{"formula": "BaNi10P6", "sg": "Cmce", "xc": "DFT (r2SCAN)", "EFG V_zz (Ba) [×10²¹ V/m²]": 5.02, "Ba quadrupolar asymmetry parameter η_Q": 0.81, "Ba NQCC (absolute value) [MHz]": 28.6, "frequency of the uppermost Ba NQR line [MHz]": 15.8}
{"formula": "Ca2Rh3PtAs4", "sg": "P-4m2, #115", "xc": "DFT (r2SCAN)", "EFG V_zz (Ca) [×10²¹ V/m²]": 0.29, "Ca quadrupolar asymmetry parameter η_Q": 0.05, "Ca NQCC (absolute value) [MHz]": 0.287, "frequency of the uppermost Ca NQR line [MHz]": 0.061}